Computed values

Formula & Space group & Functional & Result \\
\hline
La3LuO6 (lanthanum lutetium oxide) & #8 & HSE & volume of the unit cell 311.0 Å³; number of atoms in the cell 20 \\
pyrochlore La2Ti2O7 & #227 & r²SCAN & volume of the unit cell 1133 Å³; number of atoms in the cell 88 \\
NaFeNb2O6 (sodium iron niobium oxide) & #123 & PET-OMat-S (machine-learned potential) & volume of the unit cell (Z = 1) 129.0 Å³; volume per atom 12.90 Å³ \\
PdGaF7 (palladium gallium fluoride) & #63 & r2SCAN+rVV10 & volume of the unit cell (Z = 4) 478.1 Å³ \\
ReSeTe & #2 & rev-vdW-DF2 & volume of the unit cell 283.6 Å³; number of formula units Z 4 \\
Sr2SiSe4 & #11 & r2SCAN+rVV10 & volume of the unit cell (Z = 2) 384.7 Å³ \\
ZrPtSn & F-43m & GGA-PBEsol & volume of the unit cell 254.4 Å³; number of formula units Z 4; volume per atom 21.20 Å³ \\
intermetallic Fe3Pt2Ni3 & #47 & GGA-PBE & volume of the unit cell 100.8 Å³; number of formula units Z 1; volume per atom 12.60 Å³ \\
MoCoPt2 & Cmcm & GGA-PBEsol & volume of the unit cell 220.7 Å³; number of atoms in the cell 16 \\
Ta4NbP5 & P-6m2 & PET-MAD-S 1.6 (machine-learned potential) & volume of the unit cell 157.6 Å³; number of formula units Z 1 \\
BeZnSiGeAs4 & C2 & PET-MAD-S 1.6 (machine-learned potential) & volume of the unit cell 995.2 Å³; number of atoms in the cell 48; volume per atom 20.73 Å³ \\
intermetallic Ir3Ni7 & #12 & SevenNet-l3i5 (machine-learned potential) & volume of the unit cell (Z = 2) 237.8 Å³; volume per atom 11.89 Å³ \\
Y2In2Se5S & #8 & PET-OMAD-S+D3(BJ) (machine-learned potential) & volume of the unit cell 525.3 Å³; number of formula units Z 2 \\
intermetallic ScPd4Au & #65 & PET-OMAD-S (machine-learned potential) & volume of the unit cell (Z = 2) 185.4 Å³; volume per atom 15.45 Å³ \\
intermetallic MoRu & #59 & PET-MAD-S 1.6 (machine-learned potential) & volume of the unit cell (4 atoms) 58.44 Å³ \\
intermetallic Ag7In & #225 & HSE & volume of the unit cell (Z = 4) 581.1 Å³; volume per atom 18.16 Å³ \\
intermetallic Li2PtAl & #216 & r2SCAN+SOC & volume of the unit cell (Z = 4) 216.5 Å³ \\
HfTiAu2Cu2In2 & #82 & r²SCAN & volume of the unit cell 564.4 Å³; number of formula units Z 4 \\
RuTi2 & I4/mmm & PET-OMat-S (machine-learned potential) & volume of the unit cell (6 atoms) 91.93 Å³ \\
intermetallic Ta4Mo3Ir & #47 & HSE & volume of the unit cell 131.0 Å³; number of atoms in the cell 8 \\
AuCuGa4 & Pmn21 & PET-OMat-S (machine-learned potential) & volume of the unit cell (Z = 2) 207.7 Å³ \\
UB4O8 & #15 & r2SCAN+U & volume of the unit cell (52 atoms) 445.1 Å³ \\
InAuAl2P4 (indium gold aluminum phosphide) & #25 & PET-OMAD-S (machine-learned potential) & volume of the unit cell (8 atoms) 172.6 Å³ \\
Cs2HgCd2Te3S & #5 & r²SCAN & volume of the unit cell 1354 Å³; number of formula units Z 4; volume per atom 37.61 Å³ \\